Computed values

A two-dimensional structure of Se$_{8}$SnTi$_{2}$Zr was studied in GGA-PBEsol, where its electronic DOS in a window of about ±0.4 eV centered on the Fermi energy equals 0.299 states/eV per atom.
LaSiZr$_{2}$ [No. 63] was studied in BEEF-vdW, where its electronic DOS in a window of about ±0.4 eV centered on the Fermi energy equals 1.206 states/eV per atom.
Within WC, CoMoRu [No. 194] (remark: doubtful: the average over energy may be far from the value at the Fermi level itself, and can even change the other way) is found to have an electronic DOS in a window of about ±0.4 eV centered on the Fermi energy of 0.779 states/eV per atom.
Within r2SCAN+rVV10, neutral V$_{Ga}$ in GaNb$_{4}$Ni [No. 124] (24-atom cell) is found to have an electronic DOS in a window of about ±0.4 eV centered on the Fermi energy of 0.960 states/eV per atom.
Within HSE, N$_{3}$TaW$_{2}$ [No. 186] is found to have an electronic DOS in a window of about ±0.4 eV centered on the Fermi energy of 0.552 states/eV per atom.
As$_{Sn}$ (10-fold site) in AgPd$_{2}$Sn$_{4}$ [No. 166] (1 in 16) was studied in r2SCAN+SOC, where its electronic DOS in a window of about ±0.4 eV centered on the Fermi energy equals 0.367 states/eV per atom.
Within LDA, NbPt$_{2}$S$_{8}$Sn [No. 12] is found to have an electronic DOS in a window of about ±0.4 eV centered on the Fermi energy of 0.222 states/eV per atom.
Au$_{Ta}$ in α-tantalum hemicarbide (1 in 18) was studied in mBEEF, where its electronic DOS in a window of about ±0.4 eV centered on the Fermi energy equals 0.284 states/eV per atom.
Within BEEF-vdW, neutral V$_{Rh}$ in O$_{5}$PRh [No. 15] (28-atom cell) is found to have an electronic DOS in a window of about ±0.4 eV centered on the Fermi energy of 0.449 states/eV per atom, a degree of spin polarisation around E$_{F}$ of -43.52 %, a total spin moment per cell of 2.962 μB and a highest spin magnetic moment among all atomic sites of 0.690 μB.
C$_{14}$H$_{12}$N$_{2}$Te$_{4}$ [No. 2] (at 2 GPa) was studied in EV93, where its electronic DOS in a window of about ±0.4 eV centered on the Fermi energy equals 0.098 states/eV per atom.
Zn substituting for In in Pt4Pd5In4 [P-1] (1 in 8) was studied in HSE, where its electronic DOS in a window of about ±0.4 eV centered on the Fermi energy equals 0.295 states/eV per atom.
Mg3Gd [Fm-3m] was studied in GGA-PBEsol (remark: not the ground state), where its electronic DOS in a window of about ±0.4 eV centered on the Fermi energy equals 1.391 states/eV per atom, its degree of spin polarisation around E$_{F}$ equals -64.46 % and its highest spin magnetic moment among all atomic sites equals 7.073 μB.
Within GAM, Se substituting for S in Sc4SbS2 [P21/m] (1 in 8) is found to have an electronic DOS in a window of about ±0.4 eV centered on the Fermi energy of 0.593 states/eV per atom.
Al$_{2}$Pd$_{2}$Ti$_{3}$ [No. 166] was studied in GGA-PBEsol, where its electronic DOS in a window of about ±0.4 eV centered on the Fermi energy equals 0.898 states/eV per atom, its degree of spin polarisation around E$_{F}$ equals 6.74 % and its highest spin magnetic moment among all atomic sites equals 0.805 μB.
Within GGA-PBEsol, AgGa$_{3}$La$_{2}$Pd$_{3}$Pt [No. 8] is found to have an electronic DOS in a window of about ±0.4 eV centered on the Fermi energy of 0.556 states/eV per atom.
Within GGA-PBEsol, Co$_{4}$InMn [No. 216] is found to have an electronic DOS in a window of about ±0.4 eV centered on the Fermi energy of 1.177 states/eV per atom, a degree of spin polarisation around E$_{F}$ of -49.67 % and a highest spin magnetic moment among all atomic sites of 3.330 μB.
Within optB88-vdW, palladium monotelluride [No. 63] is found to have an electronic DOS in a window of about ±0.4 eV centered on the Fermi energy of 0.579 states/eV per atom.
As$_{2}$BaSb [No. 12] was studied in GGA-PBEsol, where its electronic DOS in a window of about ±0.4 eV centered on the Fermi energy equals 0.183 states/eV per atom.
Within r²SCAN, neutral Mg$_{Pd}$ (site 1 of 5) in MgPd$_{12}$Sc$_{3}$ [No. 123] (32-atom cell) is found to have an electronic DOS in a window of about ±0.4 eV centered on the Fermi energy of 0.587 states/eV per atom.
Ga$_{Ti}$ (6-fold site) in titanium monoxide [No. 189] (1 in 18) was studied in BEEF-vdW, where its electronic DOS in a window of about ±0.4 eV centered on the Fermi energy equals 0.209 states/eV per atom.
Within BEEF-vdW, GdPd2O4 [I41/a] is found to have an electronic DOS in a window of about ±0.4 eV centered on the Fermi energy of 0.512 states/eV per atom, a degree of spin polarisation around E$_{F}$ of 4.93 % and a highest spin magnetic moment among all atomic sites of 6.750 μB.
Within r²SCAN, Au$_{Ni}$ in L10 FeNi [No. 123] (1 in 16) is found to have an electronic DOS in a window of about ±0.4 eV centered on the Fermi energy of 0.608 states/eV per atom, a degree of spin polarisation around E$_{F}$ of -55.51 %, a total spin moment per cell of 56.14 μB and a highest spin magnetic moment among all atomic sites of 2.994 μB.
Bi$_{Sn}$ (site 1 of 3) in Cu$_{3}$Sn$_{4}$Sr$_{2}$Zn [No. 21] (1 in 12) was studied in HSE, where its electronic DOS in a window of about ±0.4 eV centered on the Fermi energy equals 0.299 states/eV per atom.
AuCaSb [F-43m] was studied in vdW-DF-cx, where its electronic DOS in a window of about ±0.4 eV centered on the Fermi energy equals 0.086 states/eV per atom.
Within r²SCAN, HfRhPdSn [F-43m] is found to have an electronic DOS in a window of about ±0.4 eV centered on the Fermi energy of 0.540 states/eV per atom.